Simulation summary

HSE06 (on a learned potential's structures, which DFT didn't relax again where its forces were small, with any size correction from that potential's own relaxations, and in HSE06's lattice) run on tetragonal CaB2O4 (I-4, #82), ion: Cu, by: interstitial, directions: 1 finished: copper interstitial migration energy along the most favorable pathway (HSE06) = 1.71 eV